First-principles data

Compound & Symmetry & System & Method & Mean phonon thermal conductivity κ$_{ph}$ at 300 K calculated using r2SCAN with van der Waals corrections [W m-1 K-1] \\
\hline
Cs1 K4 Sb1 Te1 & P4/mmm & temperature: 300 & Boltzmann equation in r2SCAN+rVV10 & 0.65 \\